formula  symmetry  theory  result
RuPt2Al4  R-3m  PET-OMAD-S (machine-learned potential)  unit cell volume (hexagonal axes) 314.1 Å³; number of formula units Z 3
Rb2NaLiZn2Se4  C222  HSE06  cell volume V 522.6 Å³; number of formula units Z 2; volume per atom 26.13 Å³
CdZnTe2 (cadmium zinc telluride)  Cm  LDA  conventional cell volume 484.6 Å³; number of formula units Z 4; volume per atom 30.29 Å³
Nb5Se4  I4/m  r²SCAN  conventional cell volume (18 atoms) 340.4 Å³; volume per atom 18.91 Å³
Rb2Zn2OSe2  C2/m  LDA  unit cell volume 314.8 Å³; number of formula units Z 2
rhombohedral Bi  R-3m  PBEsol  unit cell volume (hexagonal axes) 206.5 Å³; number of atoms in the cell 6; volume per atom 34.42 Å³
Mn2CoRhP2 (manganese cobalt rhodium phosphide)  P21/m  PBE  unit cell volume (Z = 2) 147.2 Å³; volume per atom 12.27 Å³
YMn2Al2  I4/mmm  r²SCAN  unit cell volume 191.4 Å³; number of formula units Z 2
C9Cl5N  P-1  HSE06+D3  unit-cell volume (30 atoms) 552.7 Å³; volume per atom 18.42 Å³
LaNiGe3 (lanthanum nickel germanide)  I4mm  optB88-vdW  volume of the unit cell (10 atoms) 199.0 Å³
face-centered cubic protactinium  -  r²SCAN  conventional cell volume (4 atoms) 100.5 Å³
La3Ni3Si7 (lanthanum nickel silicide)  Amm2  r²SCAN  volume of the conventional unit cell (Z = 2) 456.3 Å³